formula; space group; case; method; surface energy [J/m²]
Tb2ZrAl9; P4/mmm; (110) surface; DFT-r2SCAN; 1.36
GeI2Br2 (31-1) surface; #15; -; r2SCAN+rVV10; 0.12